## CdZn2Cl6 (C2/c)
r²SCAN+rVV10 results
first-neighbor distance r(Zn–Cl): 2.24 angstrom
first-neighbor distance r(Cd–Cl): 2.55 angstrom

## PdPt6Ta (P4/mmm, tetragonal)
DFT-r2SCAN results
nearest-neighbour Pt–Pt distance: 2.75 angstrom
first-neighbor distance r(Ta–Pt): 2.76 angstrom
first-neighbor distance r(Pd–Pt): 2.80 angstrom

## CaHfN4Y2 (P2/m, monoclinic)
DFT-r2SCAN results
first-neighbor distance r(Hf–N): 2.26 angstrom
first-neighbor distance r(Y–N): 2.36 angstrom
first-neighbor distance r(Ca–N): 2.41 angstrom

## Al5Co4V (P4/mmm, tetragonal)
DFT-r2SCAN results
first-neighbor distance r(Co–Al): 2.44 angstrom
first-neighbor distance r(V–Al): 2.77 angstrom

## BiCoFeO5 (Pbam, orthorhombic)
r²SCAN+U results
first-neighbor distance r(Fe–O): 1.85 angstrom
first-neighbor distance r(Co–O): 1.88 angstrom
first-neighbor distance r(Bi–O): 2.24 angstrom

## Au8Zn (I4/mmm, tetragonal)
DFT-r2SCAN results
first-neighbor distance r(Au–Zn): 2.83 angstrom
nearest-neighbour Au–Au distance: 2.84 angstrom

## AsIr4La2P3 (P-4m2, tetragonal)
DFT-r2SCAN results
first-neighbor distance r(Ir–P): 2.38 angstrom
first-neighbor distance r(Ir–As): 2.41 angstrom
first-neighbor distance r(La–As): 3.20 angstrom

## Cs2F6LiTi (C2/m, monoclinic)
r²SCAN+U results
first-neighbor distance r(Ti–F): 1.96 angstrom
first-neighbor distance r(Li–F): 1.98 angstrom
first-neighbor distance r(Cs–F): 3.15 angstrom

## Bi2CaCs2Zn (Ibam, orthorhombic)
r²SCAN+rVV10 results
first-neighbor distance r(Zn–Bi): 2.90 angstrom
first-neighbor distance r(Ca–Bi): 3.17 angstrom
first-neighbor distance r(Cs–Bi): 3.70 angstrom

## I6In2Pb (R3, rhombohedral)
r²SCAN+rVV10 results
first-neighbor distance r(In–I): 2.90 angstrom
first-neighbor distance r(Pb–I): 3.19 angstrom

## NSn3Zr5 (P6_3/mcm, hexagonal)
DFT-r2SCAN results
first-neighbor distance r(Zr–N): 2.36 angstrom
nearest-neighbour Zr–Zr distance: 2.89 angstrom
first-neighbor distance r(Zr–Sn): 2.95 angstrom

## BaFrSe4V (P2_1/m, monoclinic)
r²SCAN+rVV10 results
first-neighbor distance r(V–Se): 2.25 angstrom
first-neighbor distance r(Ba–Se): 3.27 angstrom
first-neighbor distance r(Fr–Se): 3.67 angstrom

## AlCrNb (Amm2, orthorhombic)
DFT-r2SCAN results
nearest-neighbour Cr–Cr distance: 2.32 angstrom
first-neighbor distance r(Cr–Al): 2.46 angstrom
first-neighbor distance r(Nb–Cr): 2.87 angstrom
first-neighbor distance r(Nb–Al): 2.89 angstrom

## Cu6MnZn (C2/m, monoclinic)
DFT-r2SCAN results
nearest-neighbour Cu–Cu distance: 2.55 angstrom
first-neighbor distance r(Cu–Zn): 2.56 angstrom
first-neighbor distance r(Mn–Cu): 2.57 angstrom

## AlB4Mg (Pbam, orthorhombic)
DFT-r2SCAN results
nearest-neighbour B–B distance: 1.69 angstrom
first-neighbor distance r(Al–B): 2.20 angstrom
first-neighbor distance r(Mg–B): 2.53 angstrom

## Ac2FeNpO8 (P-1, triclinic)
r²SCAN+U results
first-neighbor distance r(Fe–O): 1.81 angstrom
first-neighbor distance r(Np–O): 1.88 angstrom
first-neighbor distance r(Ac–O): 2.44 angstrom